Simulation summary

r2SCAN+rVV10 gives C10H9ClN4OS (P-1) a quadrupole coupling size (S) of 34.7 MHz, a highest NQR line (S) of 19.1 MHz, a field gradient Vzz (Cl) of 34.4 ×10²¹ V/m², a field gradient's asymmetry (Cl) of 0.10, a quadrupole coupling size (Cl) of 67.9 MHz and a highest NQR line (Cl) of 34.0 MHz.
DFT (r2SCAN) predicts that SrCaTiO4 (I4mm) has a quadrupole coupling size (Ca) of 2.83 MHz, a highest NQR line (Ca) of 0.606 MHz, a field gradient Vzz (Ti) of 0.41 ×10²¹ V/m², a field gradient's asymmetry (Ti) of 0.00, a quadrupole coupling size (Ti) of 2.45 MHz and a highest NQR line (Ti) of 0.525 MHz.
r2SCAN+rVV10 predicts that Sr2EuI6 (C2/m) has a quadrupole coupling size (Eu) of 48.2 MHz and a highest NQR line (Eu) of 14.4 MHz.
r2SCAN+rVV10 gives CsRbHBr3 (Cmcm) a quadrupole coupling size (Rb) of 20.5 MHz, a highest NQR line (Rb) of 10.4 MHz, a field gradient Vzz (H) of 0.44 ×10²¹ V/m², a field gradient's asymmetry (H) of 0.05, a quadrupole coupling size (H) of 0.031 MHz and a highest NQR line (H) of 0.023 MHz.
DFT (r2SCAN) gives SrCu3Zn (Imma) a quadrupole coupling size (Zn) of 21.9 MHz and a highest NQR line (Zn) of 6.55 MHz.
DFT (r2SCAN) gives CaGa2As2 (R-3m) a quadrupole coupling size (Ga) of 27.2 MHz, a highest NQR line (Ga) of 13.6 MHz, a field gradient Vzz (As) of -8.01 ×10²¹ V/m², a field gradient's asymmetry (As) of 0.00, a quadrupole coupling size (As) of 60.3 MHz and a highest NQR line (As) of 30.1 MHz.
r2SCAN+rVV10 gives CoC4N2H4Cl2 (Cmmm) a quadrupole coupling size (H) of 0.199 MHz, a highest NQR line (H) of 0.153 MHz, a field gradient Vzz (Cl) of -7.78 ×10²¹ V/m², a field gradient's asymmetry (Cl) of 0.13, a quadrupole coupling size (Cl) of 15.4 MHz and a highest NQR line (Cl) of 7.71 MHz.
DFT (r2SCAN) predicts that NiMnS4 (Imma) has a quadrupole coupling size (Mn) of 8.12 MHz and a highest NQR line (Mn) of 2.17 MHz.